Computed values

According to r2SCAN+U, Ruddlesden-Popper Sr3Fe2O6 (I4/mmm) has a hull distance of 0.0 meV/atom and a volumetric mass density of 5.14 g/cm^3.

At the r2SCAN level, F$_8$KNa$_2$Zr (#10) shows a hull distance of 60 meV/atom, a cohesive energy of 4.52 eV/atom and a volumetric mass density of 2.93 g/cm^3.

According to r2SCAN+rVV10, CuH$_8$C$_{10}$O$_4$F$_6$ (#2) has a hull distance of 260 meV/atom, a cohesive energy of 4.80 eV/atom and a volumetric mass density of 2.13 g/cm^3.

At the r2SCAN level, Bi$_3$FO$_{14}$Se$_5$ (#4) shows a hull distance of 0.0 meV/atom, a cohesive energy of 3.72 eV/atom, a volumetric mass density of 5.59 g/cm^3 and a spin-orbit-corrected formation energy per atom of -1.031 eV/atom.

At the r2SCAN+rVV10 level, Sr6RhAu (C2/m) shows a hull distance of 16 meV/atom, a cohesive energy of 2.95 eV/atom, a volumetric mass density of 4.00 g/cm^3 and a spin-orbit-corrected formation energy per atom of -0.283 eV/atom.

At the r2SCAN+rVV10 level, Cl$_2$S$_4$SbTl$_5$ (#38) shows a hull distance of 43 meV/atom, a cohesive energy of 3.08 eV/atom, a volumetric mass density of 6.16 g/cm^3 and a spin-orbit-corrected formation energy per atom of -0.552 eV/atom.

According to r2SCAN+rVV10, GeAsS (Pnna) has a hull distance of 0.0 meV/atom, a cohesive energy of 3.65 eV/atom and a volumetric mass density of 4.12 g/cm^3.

At the r2SCAN level, Al5C3N (P63/mmc) shows a hull distance of 47 meV/atom, a cohesive energy of 5.55 eV/atom and a volumetric mass density of 3.08 g/cm^3. In the lab, Al5C3N (P63mc) shows a density of 3.039 g/cm³ (X-ray density, X-ray diffraction).

According to r2SCAN, AgPtF6 (P-1) has a hull distance of 0.0 meV/atom, a cohesive energy of 3.20 eV/atom, a volumetric mass density of 6.36 g/cm^3 and a spin-orbit-corrected formation energy per atom of -1.495 eV/atom.

According to r2SCAN, LuN$_2$Nb (#194) has a hull distance of 0.0 meV/atom, a cohesive energy of 6.83 eV/atom and a volumetric mass density of 10.55 g/cm^3.

According to r2SCAN+U, In$_3$MnNa$_3$O$_8$ (#166) has a hull distance of 20 meV/atom and a volumetric mass density of 5.24 g/cm^3.

At the r2SCAN+U level, Cu$_5$Na$_2$O$_{14}$Si$_4$ (#2) shows a hull distance of 13 meV/atom and a volumetric mass density of 3.94 g/cm^3.

At the r2SCAN+rVV10 level, I$_3$Sr (#2) shows a hull distance of 51 meV/atom, a cohesive energy of 2.98 eV/atom, a volumetric mass density of 4.56 g/cm^3 and a spin-orbit-corrected formation energy per atom of -1.394 eV/atom.

According to r2SCAN, Cs3Ba4(CO3)3F5 (P63mc) has a hull distance of 0.0 meV/atom, a cohesive energy of 5.41 eV/atom and a volumetric mass density of 4.64 g/cm^3.

According to r2SCAN, K2Cr2HAsO10 (P32) has a hull distance of 7 meV/atom, a cohesive energy of 4.40 eV/atom and a volumetric mass density of 2.80 g/cm^3.

According to r2SCAN+rVV10, C$_{20}$H$_{14}$N$_2$ (#2) has a hull distance of 304 meV/atom, a cohesive energy of 5.31 eV/atom and a volumetric mass density of 1.33 g/cm^3.

According to r2SCAN+U, NiNpO$_8$Sn$_2$ (#65) has a hull distance of 47 meV/atom, a volumetric mass density of 7.38 g/cm^3 and a spin-orbit-corrected formation energy per atom of -2.202 eV/atom.

At the r2SCAN+rVV10 level, CsK4AuBi2 (P63/mmc) shows a hull distance of 23 meV/atom, a cohesive energy of 2.19 eV/atom, a volumetric mass density of 4.48 g/cm^3 and a spin-orbit-corrected formation energy per atom of -0.502 eV/atom.

According to r2SCAN, AgO$_2$Pd (#53) has a hull distance of 52 meV/atom, a cohesive energy of 3.55 eV/atom and a volumetric mass density of 7.59 g/cm^3.

At the r2SCAN+rVV10 level, BiLa$_2$Te$_6$Tl$_3$ (#12) shows a hull distance of 13 meV/atom, a cohesive energy of 3.74 eV/atom, a volumetric mass density of 7.06 g/cm^3 and a spin-orbit-corrected formation energy per atom of -0.928 eV/atom.

According to r2SCAN+U, CrO$_6$OsPa (#163) has a hull distance of 212 meV/atom, a volumetric mass density of 9.08 g/cm^3 and a spin-orbit-corrected formation energy per atom of -2.398 eV/atom.

At the r2SCAN+rVV10 level, AcPu$_2$Rb$_3$Te$_6$ (#12) shows a hull distance of 4 meV/atom, a cohesive energy of 3.95 eV/atom, a volumetric mass density of 6.00 g/cm^3 and a spin-orbit-corrected formation energy per atom of -1.531 eV/atom.

At the r2SCAN+rVV10 level, CuFr$_2$I$_5$ (#69) shows a hull distance of 54 meV/atom, a volumetric mass density of 5.12 g/cm^3 and a spin-orbit-corrected formation energy per atom of -0.891 eV/atom.

According to r2SCAN+rVV10, BiCl$_6$CuTl$_2$ (#107) has a hull distance of 54 meV/atom, a cohesive energy of 3.02 eV/atom, a volumetric mass density of 5.49 g/cm^3 and a spin-orbit-corrected formation energy per atom of -1.020 eV/atom.